Calculated properties

r2SCAN run on orthorhombic Ga4Ag4Ba3 in Immm, #71 finished: Ba 5p PDOS per atom integrated over occupied states = 6.0, Ba 5p-band center vs. E_F (occupied states) = -13.78 eV, Ag 4d PDOS per atom integrated over occupied states = 9.8, Ag 4d-band center vs. E_F (occupied states) = -5.08 eV, Ga 4s PDOS per atom integrated over occupied states = 1.6, Ga 4s-band center vs. E_F (occupied states) = -5.89 eV
r²SCAN+rVV10 run on tetragonal BaO10 in P4/mcc, #124 finished: Ba 5p PDOS per atom integrated over occupied states = 6.0, band center ε_5p − E_VBM of occupied Ba states = -12.70 eV, O 2p PDOS per atom integrated over occupied states = 3.9, band center ε_2p − E_VBM of occupied O states = -5.59 eV